[SevenNet-0 (machine-learned potential)] InNbO4 [F-43m]: conventional cell volume (24 atoms) = 735.3 Å³
[SevenNet-0 (machine-learned potential)] rhombohedral BaInRh2 [R-3m, #166]: conventional cell volume (hexagonal axes, 12 atoms) = 308.2 Å³
[r2SCAN] Y2Pt3AgSi4 [P-4m2]: conventional cell volume (10 atoms) = 174.5 Å³
[optB88-vdW] hexagonal Ag9Bi2In [P-6m2, #187]: conventional cell volume (12 atoms) = 252.7 Å³
[r2SCAN] tetragonal Ge2InTb2 [P4/mbm, #127]: conventional cell volume (Z = 2) = 228.1 Å³, volume per atom = 22.81 Å³
[PBEsol] BeAu2 [I4/mmm]: conventional cell volume = 83.92 Å³, number of formula units Z = 2
[r2SCAN+rVV10] monoclinic O8Pb2Ti3 [C2/m, #12]: conventional cell volume (Z = 2) = 354.1 Å³
[rVV10] tetragonal AlPd2SrTi [I-4m2, #119]: conventional cell volume (10 atoms) = 210.9 Å³
[r2SCAN] tetragonal FeNiSi2Y [I-4m2, #119]: conventional cell volume (10 atoms) = 150.6 Å³
[r2SCAN+rVV10] tetragonal MgNPS2 [I41cd, #110]: conventional cell volume (Z = 16) = 1408 Å³, volume per atom = 17.60 Å³
[r2SCAN] MgPdAl [Pnma]: conventional cell volume (Z = 4) = 200.2 Å³
[PET-OMat-S (machine-learned potential)] tetragonal Ge3Nb4W [I4/mcm, #140]: conventional cell volume (32 atoms) = 532.6 Å³, volume per atom = 16.64 Å³